RbCr2Cl6 (space group P-31m) was studied in r2SCAN+U+rVV10 shifted to the HSE06 gap, where its refractive index at long wavelengths equals 2.41, its electronic permittivity equals 5.80, its refractive index at 589 nm equals 1.81, its birefringence at long wavelengths equals 1.495, its birefringence at 589 nm equals 0.235 and its onset of direct absorption at 1 per μm equals 0.58 eV.